We ran DFT-LDA on Cd2Zn2Se3Te in Pm, No. 6 and found that its unit cell volume (8 atoms) is 207.6 Å³ and its volume per atom is 25.96 Å³.

We ran r2SCAN+U+rVV10 on Ag2Fe2Cl7 in P21, No. 4 and found that its unit-cell volume (22 atoms) is 526.0 Å³ and its volume per atom is 23.91 Å³.

When La4CoO8 in Cmmm, No. 65 is calculated with r2SCAN+U, the unit cell volume is 358.5 Å³ and the number of formula units Z is 2.

We ran B3LYP on rock-salt NaCl in Fm-3m, No. 225 and found that its volume of the unit cell (8 atoms) is 184.8 Å³ and its volume per atom is 23.10 Å³.

We ran DFT (PBEsol) on W2Cr in I4/mmm and found that its unit cell volume is 85.54 Å³ and its number of formula units Z is 2.

We ran DFT (PBEsol) on Co3Ag in Pmmn, No. 59 and found that its volume of the unit cell is 96.42 Å³ and its number of atoms in the cell is 8.

We ran r2SCAN meta-GGA on CdY2O4 in Cmcm and found that its conventional cell volume (Z = 4) is 389.9 Å³.

We ran SevenNet-0 (machine-learned potential) on Hf3ZrN2 in Amm2, No. 38 and found that its cell volume is 189.3 Å³ and its number of formula units Z is 2.